Computed values

GGA-PBEsol predicts that Pd₁₁Se₁₀ [No. 123] has a net moment of 0.00 μB per formula unit. HSE06 hybrid DFT gives copper germanium sulfide [No. 36] a net moment of 0.00 μB per formula unit.